Calculated properties

| Compound | Space group | Case | Theory | Remark | Result |
|---|---|---|---|---|---|
| orthorhombic Cs2Te3 | Cmc21, No. 36 | substitutional I impurity at the Te site, 8b site (0.25, 0.33, 0.85) | r2SCAN+rVV10 with HSE06 band edges | further charges may be stable | number of singly occupied orbitals in the +1 charge state 0.00; number of singly occupied orbitals in the 0 charge state 1 |
| orthorhombic Mg5AuGa2 | Pbam, No. 55 | - | r2SCAN meta-GGA | - | volume-normalized absorption cross section of a small nanosphere in water (400–700 nm) 8.3 μm²/μm³; volume-normalized absorption cross section of a small nanosphere in water (700–1350 nm) 2.2 μm²/μm³ |